Simulation summary

compound; space group; theory; result
cubic cuprous selenide; Fm-3m; r²SCAN; "cell volume 192.6 Å³; number of atoms in the cell 12"
Li2AgGa2; R-3m; r²SCAN; cell volume (hexagonal axes, Z = 3) 230.9 Å³
orthorhombic Sr2Bi2O7; Imma; HSE; cell volume (Z = 4) 659.7 Å³
InGaAlN3; Cm; GGA-PBEsol; "cell volume (Z = 2) 147.1 Å³; volume per atom 12.26 Å³"
Pt4Ge; P3m1; r2SCAN+rVV10; cell volume (Z = 1) 76.45 Å³
NaBiNb2O6; Fm-3m; SevenNet-l3i5 (machine-learned potential); "cell volume 533.4 Å³; number of formula units Z 4"
orthorhombic La4Ga3Al; Pmm2; PET-OMAD-S (machine-learned potential); "cell volume 216.7 Å³; number of formula units Z 1"
rhombohedral Ac3MgAgAs4; R3m; r2SCAN+rVV10; "cell volume (hexagonal axes) 770.9 Å³; number of atoms in the cell 27"
tetragonal Co2Pd2Cu; I4mm; GGA-PBEsol; cell volume (10 atoms) 123.5 Å³
AlB2-type calcium disilicide; P6/mmm; BLYP; "cell volume 65.55 Å³; number of atoms in the cell 3; volume per atom 21.85 Å³"
tetragonal Co2NiGe3; P4/mmm; GGA-PBEsol; "cell volume 72.80 Å³; number of formula units Z 1"
hexagonal Cu3Cd2Sn; P63/mmc; r²SCAN; "cell volume 197.6 Å³; number of atoms in the cell 12"
rhombohedral Sr2LaZn9; R-3m; r²SCAN; "cell volume (hexagonal axes) 718.2 Å³; number of formula units Z 3"
beta-indium(II) selenide; -; LDA; cell volume (8 atoms) 224.9 Å³
tetragonal Sr2PbHf3O9; P4/mmm; GGA-PBE; "cell volume (Z = 1) 213.3 Å³; volume per atom 14.22 Å³"
trigonal CsKAg2Te2; P-3m1; r2SCAN+rVV10; cell volume (6 atoms) 201.4 Å³